When cubic AgNiP (F4̄3m, No. 216) is calculated with HSE06 (remark: doubtful: it includes the strain energy of another functional's geometry), the E_form is 0.1 eV atom⁻¹.
When monoclinic Nb₂MoO₆ (P2/c, No. 13) is calculated with r2SCAN+U (remark: not an altermagnet), the current spin polarization along the optimal direction is 0.00 %, the largest altermagnetic splitting between spin-up and spin-down bands is 0.00 eV and the mean altermagnetic band splitting is 0.000 eV.
We ran BEEF-vdW on triclinic RbCdIrI₂Br₂Cl₂ (P1, No. 1) (remark: doubtful) and found that its harmonic mean of the directional hole effective masses is 2.370 m0.
When 3R-MoS₂ (R3m, No. 160) (at a pressure of 4 GPa) is calculated with LDA, the lowest optical phonon frequency at Γ (imaginary shown as negative) is 300.3 1/cm.
When monoclinic Sr₄PbSeI₂ (P2/m, No. 10) (lattice fixed to that of Ba₄PbSeI₂) is calculated with HSE06, the computed band gap is 0.3 eV.
When Ta2Ga5 (P4/mbm) is calculated with the Boltzmann equation for a metal (r2SCAN, scaled by Ziman's formula, with PBEsol's spin-orbit correction), the phonon-limited resistivity at 77 K from the Ziman formula (r2SCAN, including any spin-orbit correction) is 15.08 uOhm cm.
When a-(SiO₂)₀.₆₈₆(Bi₂O₃)₀.₁₄₃(HfO₂)₀.₁₇₁ is calculated with r2SCAN+rVV10 (remark: a learned potential made the glass), the harmonic lattice specific heat C_V at 100 K is 0.166 J/(g K), the harmonic lattice specific heat C_V at 150 K is 0.239 J/(g K), the harmonic lattice specific heat C_V at 200 K is 0.298 J/(g K), the harmonic lattice specific heat C_V at 250 K is 0.345 J/(g K), the harmonic lattice specific heat C_V at room temperature is 0.383 J/(g K) and the harmonic lattice specific heat C_V at 400 K is 0.439 J/(g K).
We ran r2SCAN+U on EuCo2(AsO4)2 (R-3) and found that its elastic stiffness C11 is 180 GPa, its elastic stiffness C12 is 82.3 GPa, its elastic stiffness C13 is 45.5 GPa, its elastic stiffness C33 is 71.1 GPa, its elastic stiffness C44 is 43.0 GPa and its elastic stiffness C14 is -5.9 GPa.
We ran r2SCAN+U on triclinic BaNiP₂O₇ (P1̄, No. 2) (T = 600 K) and found that its κ_L along a is 1.9 W/mK, its lattice thermal conductivity κ_l in the b direction is 0.89 W/mK and its lattice thermal conductivity along [001] is 1.2 W/mK.
We ran v2-sregTM on cubic IrNi₇ (Fm3̄m, No. 225) and found that its magnetic moment is 0.6 μB per atom.
When In3HfF7 (Cm) is calculated with r2SCAN + spin-orbit coupling, the valence-band spin splitting is 0.00 meV and the spin splitting of the conduction band is 7 meV.
When double perovskite La₂MnTiO₆ is calculated with r2SCAN+U, the compression modulus is 159 GPa.